formula & symmetry & method & result \\
\hline
Li3Ce2USe6 & #12 & DFT-r2SCAN & net magnetic moment 0.42 μB/atom \\
NaGa$_{3}$O$_{2}$F$_{6}$ & P-3m1 & DFT-r2SCAN & mean Bader charge (Na) 0.92 e; mean Bader charge (Ga) 2.09 e; mean Bader charge (O) -1.26 e; mean Bader charge (F) -0.78 e \\
Nb2VW2Mo4 & C2/m & DFT-r2SCAN & states at Fermi level with spin-orbit coupling 0.49 per eV per atom \\
NaPb$_{2}$PuO$_{6}$ & R3 & DFT-r2SCAN & electron mass (in the ab plane) 9.3 m_e; electron mass (along c) 18 m_e \\